orthorhombic ZnGeN2 in Pna21 was studied in HSE06, where its unit cell volume equals 181.9 Å³, its number of atoms in the cell equals 16 and its volume per atom equals 11.37 Å³.

VIrGe in No. 216 was studied in HSE06, where its unit cell volume equals 192.7 Å³, its number of formula units Z equals 4 and its volume per atom equals 16.06 Å³.

CoVAsO6 in No. 163 was studied in r²SCAN+U, where its unit cell volume equals 180.5 Å³ and its number of atoms in the cell equals 18.

Within r2SCAN, SiS2 in No. 58 is found to have a unit cell volume of 103.1 Å³, a number of formula units Z of 2 and a volume per atom of 17.18 Å³.

Within r2SCAN, GaAl3O6 in No. 2 is found to have a unit cell volume of 192.0 Å³, a number of formula units Z of 2 and a volume per atom of 9.600 Å³.

Within LDA, AlIn in P4/mmm is found to have a unit cell volume of 40.92 Å³ and a number of formula units Z of 1.

Within PET-OMat-S (machine-learned potential), Ge2STe in No. 8 is found to have a unit cell volume of 199.9 Å³ and a number of atoms in the cell of 8.

Within r²SCAN+D4, alpha-SbO2 is found to have a unit cell volume of 309.4 Å³, a number of atoms in the cell of 24 and a volume per atom of 12.89 Å³.

CdZnTe2 in No. 122 was studied in r2SCAN, where its unit cell volume equals 509.9 Å³, its number of atoms in the cell equals 16 and its volume per atom equals 31.87 Å³.

Within PBE, In2B3N3P2 in Cm is found to have a unit cell volume (20 atoms) of 238.3 Å³ and a volume per atom of 11.91 Å³.

Li3P in No. 225 was studied in PW91, where its unit cell volume (Z = 4) equals 215.6 Å³.

Y(NO3)3 in No. 14 was studied in r²SCAN+rVV10, where its unit cell volume (52 atoms) equals 633.9 Å³.

RuCoAg2Al6 in No. 156 was studied in PBEsol, where its unit cell volume (Z = 1) equals 157.0 Å³.

KTlGeCl6 in No. 216 was studied in PBEsol, where its unit cell volume equals 901.8 Å³, its number of formula units Z equals 4 and its volume per atom equals 25.05 Å³.

MgCdSe2 in No. 31 was studied in PBEsol, where its unit cell volume equals 199.8 Å³ and its number of atoms in the cell equals 8.

Within rigid-ion Morse (force field), thortveitite-type Sc2Ge2O7 is found to have a unit cell volume (Z = 2) of 276.9 Å³ and a volume per atom of 12.58 Å³.